{"formula": "CuAl", "sg": "Pm-3m, cubic", "xc": "EAM (force field)", "unit-cell volume (Z = 1) [Å³]": 27.99}